Within MACE-MPA-0 (machine-learned potential), AuRhO$_2$ [#194] is found to have a lowest optical phonon frequency at Γ (imaginary shown as negative) of 52.54 cm⁻¹. Within GGA-PBEsol, Ni$_2$CuAl [#139] (-0.5% (001) biaxial strain) is found to have a lowest optical phonon frequency at Γ (imaginary shown as negative) of 198.5 cm⁻¹.